Calculations on CN3O2Zr6 (space group #12) with DFT-r2SCAN yield a cell volume V (Z = 2) of 294.7 Å³ and a volume per atom of 12.28 Å³. Calculations on WCo2Ga (space group P4/mmm) with SG4 yield a cell volume V (4 atoms) of 48.30 Å³. With DFT-PBEsol, we obtain for Ag2BiPS4 (space group #12) a unit cell volume of 303.9 Å³ and a number of atoms in the cell of 16. With PET-MAD-S 1.6 (machine-learned potential), we obtain for InTa3 (space group #123) a cell volume V of 74.68 Å³ and a number of atoms in the cell of 4. With LAK, we obtain for Ta2F (space group Fmmm) a unit cell volume (Z = 4) of 200.3 Å³. Calculations on HfTiO4 (space group P-4m2) with DFT-r2SCAN yield a unit cell volume of 62.81 Å³ and a number of atoms in the cell of 6. Calculations on AlVO4 (space group Cmm2) with DFT-r2SCAN yield a unit cell volume (12 atoms) of 112.8 Å³. With DFT-PBE, we obtain for Ag3In4Sn (space group Pm) a volume of the conventional unit cell of 191.6 Å³, a number of formula units Z of 1 and a volume per atom of 23.95 Å³. With rigid-ion Morse (force field), we obtain for Ca2O6TiZr (space group #123) a cell volume of 127.2 Å³, a number of formula units Z of 1 and a volume per atom of 12.72 Å³. Calculations on Cu4PdSr (space group #187) with GAM yield a cell volume (Z = 1) of 107.5 Å³. With rev-vdW-DF2, we obtain for Cl2P2TiW (space group #187) a cell volume of 103.7 Å³ and a number of atoms in the cell of 6. Calculations on Zn7Se6Te (space group R3m) with DFT-PBEsol yield a unit cell volume (hexagonal axes) of 973.6 Å³ and a number of formula units Z of 3. With AM05, we obtain for rock-salt VH (space group Fm-3m) a volume of the unit cell of 59.61 Å³ and a number of formula units Z of 4. With BEEF-vdW, we obtain for Ir2RhV (space group #123) a unit cell volume of 56.33 Å³ and a number of atoms in the cell of 4. With DFT (LDA), we obtain for GeO3Ti (space group #99) a cell volume (Z = 1) of 59.04 Å³. With DFT-PBE, we obtain for GeSiW (space group #107) a unit cell volume (6 atoms) of 87.80 Å³. Calculations on O2Si (space group #72) with DFT-r2SCAN yield a unit cell volume of 1318 Å³, a number of formula units Z of 32 and a volume per atom of 13.73 Å³. With DFT-r2SCAN, we obtain for BaGe2HgO6 (space group #14) a unit cell volume of 671.6 Å³ and a number of atoms in the cell of 40. Calculations on KLiO4S (space group #82) with MACE-MPA-0 (machine-learned potential) yield a unit cell volume of 232.8 Å³ and a number of formula units Z of 2. With DFT-r2SCAN, we obtain for CsMg2O10P3 (space group #60) a unit-cell volume of 948.5 Å³, a number of formula units Z of 4 and a volume per atom of 14.82 Å³. With DFT-PBEsol, we obtain for B4LaW (space group #65) a cell volume V of 271.7 Å³ and a number of formula units Z of 4. Calculations on In3AlAsSb3 (space group Cm) with PET-MAD-S 1.6 (machine-learned potential) yield a unit cell volume (16 atoms) of 510.1 Å³. Calculations on AgIr4Rh2 (space group #38) with DFT-PBEsol yield a cell volume V of 398.8 Å³ and a number of atoms in the cell of 28. With GFN1-xTB (tight binding), we obtain for InN (space group P42/mnm) a volume of the conventional unit cell of 147.0 Å³, a number of formula units Z of 4 and a volume per atom of 18.38 Å³.